First-principles data

the P6_422 TaSi2(10-10)/C2/m HgCdO2(100) interface was studied in r2SCAN+rVV10 with HSE06 band edges (remark: this method failed a lab check: a barrier's change between two metals on one substrate), where its electron injection barrier equals -0.12 eV and its hole injection barrier equals 1.97 eV.
Within r2SCAN+rVV10 with HSE06 band edges, the Fm-3m Cu(111)/Pnnm CaBr2(010) interface, lattice match 2 (remark: this method failed a lab check: a barrier's change between two metals on one substrate) is found to have an electron injection barrier of 2.84 eV and a hole injection barrier of 3.04 eV.
Within r2SCAN+rVV10 with HSE06 band edges, the Pm-3m CoGa(110)/Pm-3m Mg3NF3(100) interface (remark: this method failed a lab check: a barrier's change between two metals on one substrate) is found to have an electron injection barrier of 2.64 eV and a hole injection barrier of 2.84 eV.
Within r2SCAN+rVV10 with HSE06 band edges, P-6m2 WN(0001) on R-3m Sr3V2O8(0001) (remark: this method failed a lab check: a barrier's change between two metals on one substrate) is found to have an electron injection barrier of 0.498 eV and a hole injection barrier of 4.73 eV.
Ag(001) on YF3(010) (β-YF3 structure) was studied in r2SCAN+rVV10 with HSE06 band edges, where its electron injection barrier equals 3.48 eV.
Within r2SCAN+rVV10 with HSE06 band edges, the Cmcm ZrSi2(010)/Fm-3m NaCl(100) interface (remark: this method failed a lab check: a barrier's change between two metals on one substrate) is found to have an electron injection barrier of 1.46 eV and a hole injection barrier of 5.23 eV.
the P6_3/mmc Ti3Al(0001)/Pnma LaYO3(110) interface was studied in r2SCAN+rVV10 with HSE06 band edges (remark: this method failed a lab check: a barrier's change between two metals on one substrate), where its electron injection barrier equals 1.84 eV and its hole injection barrier equals 4.52 eV.
the Pm-3m PrCd(110)/R-3m KNdTe2(10-14) interface was studied in r2SCAN+rVV10 with HSE06 band edges (remark: this method failed a lab check: a barrier's change between two metals on one substrate; 4f levels left out), where its electron injection barrier equals 0.203 eV and its hole injection barrier equals 1.39 eV.
the Pmmn Cu3Ge(001)/P4/nmm ThOS(001) interface was studied in r2SCAN+rVV10 with HSE06 band edges (remark: this method failed a lab check: a barrier's change between two metals on one substrate), where its electron injection barrier equals -0.22 eV and its hole injection barrier equals 2.07 eV.
Within r2SCAN with HSE06 band edges, AuGa2/3C-SiC(110) (remark: this method failed its lab check) is found to have an electron injection barrier of 0.61 eV and a hole injection barrier of 1.61 eV.
Within r2SCAN+rVV10 with HSE06 band edges, the I4/mmm TiAl3(001)/F-43m CdS(110) interface, lattice match 2 (remark: this method failed a lab check: a barrier's change between two metals on one substrate) is found to have an electron injection barrier of -0.0535 eV and a hole injection barrier of 2.16 eV.
Within r2SCAN+rVV10 with HSE06 band edges, the C2/m Pt3Si(11-1)/Pnma InSbS3(001) interface (remark: this method failed a lab check: a barrier's change between two metals on one substrate) is found to have an electron injection barrier of 0.66 eV and a hole injection barrier of 1.49 eV.
Ag(001) on SiC(10−10) (4H structure) was studied in r2SCAN+rVV10 with HSE06 band edges, where its electron injection barrier equals 1.81 eV. In experiments on Ag on SiC (6H), the Schottky barrier for electrons is 1.1 eV ((000-1) face, n-type, C-face, as-deposited contact).
Within r2SCAN with HSE06 band edges, NbSn2/AlGaN2(0001) (remark: this method failed its lab check) is found to have an electron injection barrier of 0.47 eV and a hole injection barrier of 3.71 eV.
single-layer SnS in contact with Nb(100) was studied in r2SCAN+rVV10 with HSE06 band edges (remark: the sheet didn't stay whole; this method failed a lab check: a barrier's change between two contacts, against spectra), where its electron injection barrier equals 0.952 eV and its hole injection barrier equals 1.185 eV.
Within r2SCAN with HSE06 band edges, Hf5Si3/c-BN(001) (remark: this method failed its lab check) is found to have an electron injection barrier of 3.62 eV and a hole injection barrier of 2.16 eV.